Calculated properties

[DFT-r2SCAN] Sc3Pd4Sn (P4/mmm): wavelength of the dip in reflectivity = 420 nm, reflectance at the dip minimum = 32 %
[r2SCAN with spin–orbit coupling] zircon-type NbBO4, n-type carriers: 900 K Seebeck coefficient when doped to 1e+18 carriers per cubic centimeter = -852 uV/K, 900 K Seebeck coefficient when doped to 1e+19 carriers per cubic centimeter = -653 uV/K, 900 K Seebeck coefficient when doped to 1e+20 carriers per cubic centimeter = -455 uV/K, 900 K Seebeck coefficient when doped to 1e+21 carriers per cubic centimeter = -256 uV/K
[DFT-r2SCAN] Sr3Rh3Sn (Cmcm): 400–700 nm absorption cross section per volume of a sphere in water in the small-particle limit = 20 μm²/μm³, 700–1350 nm absorption cross section per volume of a sphere in water in the small-particle limit = 6.4 μm²/μm³
[DFT-r2SCAN] AuIrS2 (R-3m): phonon cut-off frequency ν_max = 459 cm⁻¹, arithmetic mean of the phonon frequencies = 240 cm⁻¹, TD derived from the average phonon frequency = 460 K, max. phononic bandgap width = 99 cm⁻¹, zero-point energy = 44.6 meV atom⁻¹, gravimetric heat capacity at constant volume (298 K) = 0.192 J/(g K)
[DFT-r2SCAN] Ti6MoIn5 (C2/m): 3d-projected local density of states at the Fermi level per eV per titanium atom = 0.94, 4d-projected local density of states at the Fermi level per eV per molybdenum atom = 0.42, 5s-projected local density of states at the Fermi level per eV per indium atom = 0.015, 5p-projected local density of states at the Fermi level per eV per indium atom = 0.16
[r2SCAN+rVV10] BaCuScTeS2 (Cmcm): first-neighbor distance r(Cu–S) = 2.30 Å, first-neighbor distance r(Cu–Te) = 2.58 Å, first-neighbor distance r(Sc–S) = 2.66 Å, first-neighbor distance r(Ba–S) = 3.17 Å
[r2SCAN+rVV10] SrHg2Br6 (C2/m): electron band mass = 0.30 m_e
[DFT-r2SCAN] BiCu2O4 (Fddd): formation energy from the elements = -0.83 eV/atom
[DFT-PBEsol] Sr2HfZrO6 (I4/m) (remark: doubtful): orientationally averaged effective hole mass (harmonic average) = 2.468 m_e
[DFT-r2SCAN] Mn5Co6Al (Cmmm): V/N = 11.4 Å³/atom
[r2SCAN+rVV10] a-Ge26S64Se10 (remark: a learned potential made the glass): mass density (ρ) = 2.707 g cm⁻³, tensile modulus = 11.235 GPa, CN_avg = 2.520, average bond distance = 2.229 Å, formation energy per atom = -0.204 eV/atom
[DFT-r2SCAN] CaAlSiO4(OH) (P212121): 44 component of the elastic stiffness tensor in Voigt notation = 83.2 GPa, 55 component of the elastic stiffness tensor in Voigt notation = 95.7 GPa, 66 component of the elastic stiffness tensor in Voigt notation = 78.0 GPa
[r2SCAN with HSE06 band edges] Fe3Al2Si3 (P-1), H at an interstitial site (remark: further charges may be stable): number of unpaired electrons (q = +1) = 0.00, number of unpaired electrons (q = 0) = 1
[DFT-HSE06] hibonite (calcium hexaaluminate): computed electronic band gap = 6.41 eV
[r2SCAN with HSE06 band edges] monoclinic Dy2O3 (C2/m), interstitial O (remark: further charges may be stable; 4f levels left out): E(2-/0) - E_VBM = 2.34 eV, E_CBM - E(2-/0) = 3.22 eV
[DFT-r2SCAN] Li2PdH5 (Cmcm): interband contribution to ε2 at 0.5 eV = 0.59, interband contribution to ε2 at 0.75 eV = 0.45, interband contribution to ε2 at 1 eV = 0.40, interband contribution to ε2 at 1.25 eV = 0.43, interband contribution to ε2 at 1.5 eV = 0.44, interband contribution to ε2 at 2 eV = 0.39
[DFT-r2SCAN] Cs2Sr2(CO3)3 (I213): vibrational free energy at 50 K = 87 meV atom⁻¹, vibrational free energy at 100 K = 84 meV atom⁻¹, vibrational free energy at 200 K = 68 meV atom⁻¹, vibrational free energy at 298 K = 45 meV atom⁻¹, vibrational free energy at 600 K = -58 meV atom⁻¹, vibrational free energy at 1000 K = -245 meV atom⁻¹
[optPBE-vdW] BaSrBi2Cu2S6 (Amm2): V/N = 23.9 Å³/atom
[DFT-r2SCAN] α-zinc sulfate, (100) surface plane, O-terminated, with S and 3 O beneath: out-of-plane displacement of outer oxygen atoms (positive away from the slab centre) = -0.02 Å
[r2SCAN+D4] MgBeSe2 (Cm), neutral Se vacancy (next to 2 Be), 48-atom supercell, referenced to the pure elements (remark: doubtful: it includes the strain energy of another functional's geometry): formation energy = 4.50 eV
[r2SCAN+rVV10] C4H14MnN8O6 (P-1): 45 component of the elastic stiffness tensor in Voigt notation = -5.6 GPa, 46 component of the elastic stiffness tensor in Voigt notation = 0.6 GPa, 56 component of the elastic stiffness tensor in Voigt notation = 1.8 GPa
[r2SCAN+U] Ba3LaPu2O9 (P3m1): Pu 6d electron count per atom (filled states) = 1.5, occupied Pu 6d band center relative to the valence band maximum = -3.65 eV, Pu 5f electron count per atom (filled states) = 4.7, occupied Pu 5f band center relative to the valence band maximum = -1.66 eV, O 2p electron count per atom (filled states) = 4.8, occupied O 2p band center relative to the valence band maximum = -2.67 eV
[DFT-r2SCAN] Hf2NiN (Cmcm): unscreened intraband plasma energy = 3.98 eV, smallest principal Drude plasma energy ħω_p = 3.51 eV, lowest plasmon energy = 16.36 eV, solar energy absorption of an opaque layer = 47 %, visible light transmission (VLT) through a 10 nm film = 31 %, width of the hyperbolic region = 0.00 eV
[r2SCAN with HSE06 band edges] Cu2MgO4 (I41/a), Cr replacing Mg (remark: further charges may be stable): number of unpaired electrons (q = +2) = 2, number of unpaired electrons (q = +1) = 3
[DFT-r2SCAN] Sc6C2PS3 (C2/m): EFG tensor eigenvalue Vzz for C = 0.07 ×10²¹ V/m², EFG asymmetry (C) = 0.31, EFG tensor eigenvalue Vzz for P = 0.53 ×10²¹ V/m², EFG asymmetry (P) = 0.16
[DFT-r2SCAN] CaScPt2Zn (I-4m2): 3d-projected local density of states at the Fermi level per eV per calcium atom = 0.24, 3d-projected local density of states at the Fermi level per eV per scandium atom = 0.67, 5d-projected local density of states at the Fermi level per eV per platinum atom = 0.11, 3d-projected local density of states at the Fermi level per eV per zinc atom = 0.009
[DFT-r2SCAN] La2Co3CuAs4 (P-4m2): logarithmic volume derivative of the magnetic moment = 1.07, bulk modulus B = 115 GPa
[DFT-r2SCAN] BaSrIn6 (Pmm2): width of the hyperbolic region = 0.16 eV, average interband ε₂ between 800 and 2500 nm = 36
[r2SCAN+rVV10] Pb3EuI8 (R-3m): depth of the other spin channel's band edge below the valence band maximum = 2.22 eV, absolute difference between majority- and minority-spin CBM energies = 0.00 eV
[DFT-HSE06] quartz (silica) (P3221), F at an interstitial site next to Mg replacing Si (remark: Mg_Si–F_i can rearrange into a lower defect; F_i can rearrange into a lower defect): binding energy for Mg_Si^{-} + F_i^{-} -> (Mg_Si–F_i)^{2-} (> 0 is attractive) = 0.37 eV
[DFT-r2SCAN] LiMg2ZnInO5 (Cm): formation energy from the elements = -2.27 eV/atom
[r2SCAN+U] Ca3NiMnO6 (R-3c): depth of the other spin channel's band edge below the valence band maximum = 0.03 eV, absolute difference between majority- and minority-spin CBM energies = 0.31 eV